Computed values

At the r²SCAN+rVV10 level, P4/mmm MnPt(110) on Pnnm CuSe2(010) shows an interface separation energy of 2.16 J m-2, a shortest nearest-neighbor distance across the interface of 2.47 Å and a work function of the film minus that of the substrate of -0.65 eV.
According to r²SCAN+rVV10, Fm-3m Al(111) on P63/mmc AlTi4N3(0001) has an interface separation energy of 3.95 J m-2, a shortest nearest-neighbor distance across the interface of 2.62 Å and a work function of the film minus that of the substrate of -0.714 eV.
At the r²SCAN+rVV10 level, AlInAs2(100) [P-4m2] [zincblende (110)] covered by Ti8C5(01-12) [R-3m] (remark: this method failed a lab check: work of separation) shows an interface separation energy of 2.29 J m-2.
At the r²SCAN+rVV10 level, KCl(100) [Fm-3m] covered by Cu2ZnSiS4(010) [Pmn21], coincidence cell 2 shows an interface separation energy of 0.254 J m-2, a shortest nearest-neighbor distance across the interface of 2.41 Å and an interface dipole barrier of 0.943 eV.
At the r²SCAN+rVV10 level, CaZrO3(010) [Pnma] covered by YSi2(10-10) [P6/mmm] (remark: this method failed a lab check: work of separation) shows an interface separation energy of 1.19 J m-2.
According to r²SCAN+rVV10, Hf(0001) [P63/mmc] covered by MnAs(10-11) [P63/mmc] has an interface separation energy of 3.42 J m-2, a shortest nearest-neighbor distance across the interface of 2.56 Å and a work function of the film minus that of the substrate of 0.27 eV.
At the r²SCAN+rVV10 level, MoSe2(0001) [P63/mmc] covered by LaRhO3(110) [Pnma] shows an interface separation energy of 0.717 J m-2, a shortest nearest-neighbor distance across the interface of 2.45 Å and an interface dipole barrier of -0.346 eV.
According to r²SCAN+rVV10, NiSb(10-11) [P63/mmc] covered by ErSb(100) [Fm-3m] has an interface separation energy of 1.64 J m-2, a shortest nearest-neighbor distance across the interface of 2.49 Å and a work function of the film minus that of the substrate of -0.300 eV.
At the r²SCAN+rVV10 level, LaCrO3(100) [Pnma] covered by ZrIr3(110) [Pm-3m] (remark: this method failed a lab check: work of separation) shows an interface separation energy of 2.34 J m-2.
According to r²SCAN+rVV10, Mg2GeO4(111) [Fd-3m] covered by NbIr(101) [P4/mmm] (remark: this method failed a lab check: work of separation) has an interface separation energy of 3.16 J m-2.
According to r²SCAN+rVV10, I4/mmm VNi3(112) on Pnna SnWO4(110) (remark: this method failed a lab check: work of separation) has an interface separation energy of 1.45 J m-2.
According to r²SCAN+rVV10, Ta6S(100) [C2/c] covered by NbPd3(112) [I4/mmm] has an interface separation energy of 3.85 J m-2, a shortest nearest-neighbor distance across the interface of 2.47 Å and a work function of the film minus that of the substrate of 1.06 eV.
According to r²SCAN+rVV10, the W(110)/ReB2(10−10) (rhenium diboride type) interface (remark: this method failed its lab check) has a work of interfacial separation per unit area of 5.88 J m-2, a min(W_sep, 2γ_metal) of 5.88 J m-2 and a contact angle of 60 °.
At the r²SCAN+rVV10 level, CdCN2(01-12) [R-3m] covered by ZnGa2S4(100) [I-4] shows an interface separation energy of 0.232 J m-2, a shortest nearest-neighbor distance across the interface of 2.81 Å and an interface dipole barrier of -0.239 eV.
At the r²SCAN+rVV10 level, CuInSe2(110) [I-42d] covered by LiI(110) [Fm-3m] shows an interface separation energy of 0.573 J m-2, a shortest nearest-neighbor distance across the interface of 2.75 Å and an interface dipole barrier of -0.402 eV.
At the r²SCAN+rVV10 level, Pnma LaCrO3(100) on Pnma NdGaO3(001) shows an interface separation energy of 3.47 J m-2, a shortest nearest-neighbor distance across the interface of 1.97 Å and an interface dipole barrier of -0.390 eV.
At the r²SCAN+rVV10 level, CaSc2O4(001) [Pnma] covered by CdTe(100) [F-43m], coincidence cell 2 shows an interface separation energy of 0.630 J m-2, a shortest nearest-neighbor distance across the interface of 2.29 Å and an interface dipole barrier of 0.545 eV.
At the r²SCAN+rVV10 level, SrTa2O6(100) [Pnma] covered by NdScO3(100) [Pnma] shows an interface separation energy of 2.72 J m-2, a shortest nearest-neighbor distance across the interface of 2.11 Å and an interface dipole barrier of -0.18 eV.
At the r²SCAN+rVV10 level, I4/mcm Zr2Si(001) on F-43m YPtSb(100) (remark: this method failed a lab check: work of separation) shows an interface separation energy of 2.52 J m-2.
According to r²SCAN+rVV10, Fm-3m Co2MnAl(110) on F-43m AlP(110) (remark: this method failed a lab check: work of separation) has an interface separation energy of 2.66 J m-2.
At the r²SCAN+rVV10 level, Ge2Sb2Te5(0001) [P-3m1] covered by PdCoO2(0001) [R-3m] (remark: this method failed a lab check: work of separation) shows an interface separation energy of 2.49 J m-2.
According to r²SCAN+rVV10, CdS(10-10) [P63mc] covered by CdBr2(0001) [P63mc] [4H polytype] has an interface separation energy of 0.253 J m-2, a shortest nearest-neighbor distance across the interface of 3.27 Å and an interface dipole barrier of -0.584 eV.
At the r²SCAN+rVV10 level, BaBr2(101) [Pnma] covered by Te3SeO8(001) [P-1] shows an interface separation energy of 0.28 J m-2, a shortest nearest-neighbor distance across the interface of 2.75 Å and an interface dipole barrier of -0.59 eV.
At the r²SCAN+rVV10 level, Ga2AsP(100) [P-4m2] [zincblende (110)] covered by Au(110) [Fm-3m] (remark: this method failed a lab check: work of separation) shows an interface separation energy of 1.55 J m-2.
According to r²SCAN+rVV10, Ca2Ge(100) [Pnma] covered by TiRe(110) [Pm-3m] (remark: this method failed a lab check: work of separation) has an interface separation energy of 1.81 J m-2.
At the r²SCAN+rVV10 level, Fm-3m BaF2(110) on Pbcn MgTe2O5(110), fit 2 shows an interface separation energy of 0.689 J m-2, a shortest nearest-neighbor distance across the interface of 1.91 Å and an interface dipole barrier of -1.60 eV.
According to r²SCAN+rVV10, C2/m Ga2O3(100) on Cmcm BaPdS2(110) has an interface separation energy of 0.582 J m-2, a shortest nearest-neighbor distance across the interface of 2.91 Å and an interface dipole barrier of 0.556 eV.
At the r²SCAN+rVV10 level, BaO2(001) [I4/mmm] covered by NaCl(100) [Fm-3m] shows an interface separation energy of 0.692 J m-2, a shortest nearest-neighbor distance across the interface of 2.34 Å and an interface dipole barrier of 0.348 eV.
According to r²SCAN+rVV10, MgTi2O5(001) [Cmcm] covered by KF(100) [Fm-3m] has an interface separation energy of 0.761 J m-2, a shortest nearest-neighbor distance across the interface of 2.02 Å and an interface dipole barrier of -2.61 eV.
At the r²SCAN+rVV10 level, ScNbO4(110) [P2/c] covered by SrZrO3(110) [Pm-3m] shows an interface separation energy of 1.66 J m-2, a shortest nearest-neighbor distance across the interface of 1.84 Å and an interface dipole barrier of -0.140 eV.
At the r²SCAN+rVV10 level, Yb(111) [Fm-3m] covered by Ag(111) [Fm-3m] shows an interface separation energy of 2.06 J m-2 and a shortest nearest-neighbor distance across the interface of 2.82 Å.
According to r²SCAN+rVV10, K2SO4(100) [Pnma] covered by PtCoO2(0001) [R-3m] (remark: this method failed a lab check: work of separation) has an interface separation energy of 0.68 J m-2.